DFT results

La2Be2O5 (lanthanum beryllate) (space group C2/c) by r2SCAN (remark: without LO-TO splitting) → highest zone-center phonon 831 cm-1
Sr2Ni3 (space group P-3m1) by HSE06 (remark: without LO-TO splitting) → highest zone-center phonon 261 cm-1